Q: What does DFT-r2SCAN give for tetragonal ScCo$_2$Ga in P4/mmm (remark: The state that began with all its spins parallel has moments of quite other sizes, and lies 42 meV per spin above this order in r2SCAN, which is far less than in the model. So its spins don't follow the model, and none of these values can be relied on)?
A: The AFM–PM transition temperature T$_N$ is 759 K, the T$_{MFA}$ is 928 K, the magnon bandwidth is 987 meV and the maximum magnon propagation speed is 160 km/s.

Q: What does r2SCAN+U give for triclinic Mg$_2$MnAsO$_6$ in P1?
A: The AFM–PM transition temperature T$_N$ is 21 K, the T$_{MFA}$ is 31 K, the Curie-Weiss temperature θ$_{CW}$ is -14 K, the magnon bandwidth is 5.0 meV, the maximum magnon propagation speed is 2.1 km/s and the minimum magnon velocity v$_{min}$ is 0.64 km/s.